{"formula": "Ba2YInS5", "sg": "Cmc21", "case": "at 600 K", "xc": "r2SCAN+rVV10", "lattice thermal conductivity [W/m·K]": 1.1, "isotopically pure lattice thermal conductivity [W/m·K]": 1.1, "lattice thermal conductivity including grain-boundary scattering (100 nm grains) [W/m·K]": 0.96, "lattice contribution to the thermal diffusivity [mm²/s]": 0.74, "ρc_v [MJ/(m³ K)]": 1.54, "heat-capacity-weighted anharmonic linewidth (% of frequency)": 3.9}